Computed values

Crystal & Space group & Case & Theory & Remark & Result \\
\hline
ScCsCl$_{3}$ & P6$_{3}$/mmc & - & r²SCAN+rVV10 & - & magnetic polarization J 0.016 T; spin polarisation P(E$_{F}$) 45 % \\
InSnS3 & P-31m & (0001) surface & r²SCAN+rVV10 & - & surface energy 0.1 J/m² \\
MgHgTe2 & Pmn21 & - & GW (G₀W₀@r²SCAN) & - & calculated E$_{g}$ (direct) 1.58 eV; Z$_{VBM}$ 0.76; Z(CBM) 0.79; calculated band gap including spin-orbit coupling 1.39 eV; calculated SOC-corrected minimum direct gap 1.39 eV \\
Li$_{6}$SeBr$_{2}$Cl$_{2}$ & C2/m & - & r²SCAN & - & energy above hull (E$_{hull}$) 74 meV per atom; cohesive energy of the solid 3.27 eV per atom; theoretical density 2.28 g cm⁻³ \\
Pt$_{4}$TiY$_{2}$Si$_{3}$ & P$\bar{4}$m2 & - & r²SCAN & - & ρλ product along the least favorable axis 54.8 ×10⁻¹⁶ Ω m² \\
CuNi$_{4}$Sc$_{5}$ & P4/mmm & - & r²SCAN & - & shear modulus μ 44.5 GPa; E 118 GPa; Poisson's ratio ν 0.32; theoretical density 5.48 g cm⁻³; bulk modulus B 112 GPa; A$_{U}$ 0.09 \\
Cu$_{7}$S$_{5}$SeTe & R3m & at 6 GPa & r²SCAN & - & electronic DOS in a window of about ±0.4 eV centered on the Fermi energy 0.680 states/eV per atom \\
NiZn2 & P4/mmm & - & r²SCAN & - & mean atomic volume 15 Å3/atom \\
Mg2ZnO3 & P-3m1 & Er on Zn's site, in the growth that favours it most & r²SCAN with HSE06 band edges & - & defect formation energy ΔH$_{D}$,q (q = +1, E$_{F}$ = E$_{V}$) -2.22 eV; defect formation energy ΔH$_{D}$,q (q = 0, E$_{F}$ = E$_{V}$) 2.72 eV \\
AlFe$_{6}$Ge (100) surface & P4/mmm & - & r²SCAN & - & surface energy 2.2 J/m² \\
Zn$_{3}$Au$_{9}$Sr$_{2}$ & C222 & - & Meep, on r²SCAN+rVV10 & - & wire-grid polarizer extinction ratio at 365 nm 17.9 dB; wire-grid polarizer transmittance at 365 nm 62 % \\
TlGeSbO$_{6}$ & P$\bar{3}$1c & - & r²SCAN & - & n(Tl 6s) per atom summed over filled states 0.8; centre of gravity of the occupied Tl 6s states with respect to the top of the valence band -5.36 eV; n(Tl 6p) per atom summed over filled states 0.7; centre of gravity of the occupied Tl 6p states with respect to the top of the valence band -3.08 eV; n(Ge 4s) per atom summed over filled states 0.6; centre of gravity of the occupied Ge 4s states with respect to the top of the valence band -7.21 eV \\
Sr2IrC & Immm & - & r²SCAN+rVV10 & - & DOS at the Fermi level (SOC included) 0.54 per eV per atom \\
TiNpCsS$_{4}$ & P$\bar{1}$ & - & HSE & - & calculated bandgap energy 2.5 eV \\
Pd$_{8}$GeSb$_{2}$ & Immm & - & r²SCAN & - & reflectance at 450 nm 53 %; reflectance at 550 nm 57 %; reflectance at 633 nm 60 %; reflectance at 650 nm 61 % \\
ZnMnScS4 & Imma & (101) surface, ending in half a plane of S over Zn & r²SCAN & - & E$_{vac}$ − E$_{F}$ 6.3 eV \\
β-indium monoselenide & - & Sb$_{\mathrm{Se}}$ & r²SCAN+rVV10 with HSE06 band edges & - & (-1/0) acceptor level above the valence band 0.34 eV; (-1/0) acceptor level below the conduction band 0.86 eV \\
D022 Pd$_{3}$Nb & I4/mmm & -0.5% biaxial strain in the (110) plane & r²SCAN & - & min. optical phonon freq. at Γ (imag. as negative) 147.8 cm^-1 \\
BiMgCa$_{2}$Sb & Cmc2$_{1}$ & electron carriers & r²SCAN + spin-orbit coupling & The undoped crystal's own electrons and holes change the coefficient by 10 μV/K or more up to 10¹⁹ per cm³ at 600 K and up to 10¹⁹ at 900 K, and the second set's often at heavier doping and lower temperature too. Those values hang on the gap, and on giving electrons and holes the same relaxation time. r2SCAN usually makes a gap too narrow. HSE06 gives these bands a gap of 0.35 eV & Seebeck coefficient at 900 K and a carrier concentration of 1e+18 cm⁻³ -38 uV/K; Seebeck coefficient at 900 K and a carrier concentration of 1e+19 cm⁻³ -183 uV/K; Seebeck coefficient at 900 K and a carrier concentration of 1e+20 cm⁻³ -158 uV/K \\
GeSb$_{2}$O$_{5}$ & Cmc2$_{1}$ & - & vdW-DF-cx & - & calculated bandgap energy 2.4 eV \\
CsLiSO$_{3}$·2H$_{2}$O & Cm & - & r²SCAN & - & formation energy per atom -1.5 eV per atom \\
SnSi$_{5}$C$_{2}$ & Pmm2 & +3.6% shear strain between [010] and [100] & LDA & - & electronic DOS in a window of about ±0.2 eV centered on the Fermi energy 0.294 states/eV per atom \\
CrAsTe & P2$_{1}$3 & - & r²SCAN & - & As quadrupolar coupling constant C$_{Q}$ (absolute value) 218 MHz; As NQR frequency ν$_{NQR}$ (highest line) 109 MHz; V$_{zz}$ at the Te nucleus 37.2 ×10²¹ V/m²; Te quadrupolar asymmetry parameter η$_{Q}$ 0.00 \\
bismuth sulfide & R$\bar{3}$c & - & r²SCAN + spin-orbit coupling & The undoped crystal's own electrons and holes change the coefficient by 10 μV/K or more up to 10¹⁸ per cm³ at 600 K and up to 10¹⁹ at 900 K, and the second set's often at heavier doping and lower temperature too. Those values hang on the gap, and on giving electrons and holes the same relaxation time. r2SCAN usually makes a gap too narrow. HSE06 gives these bands a gap of 0.86 eV & intrinsic thermopower at 600 K with a scattering rate proportional to the density of states 563 uV/K; intrinsic thermopower at 900 K with a scattering rate proportional to the density of states 379 uV/K \\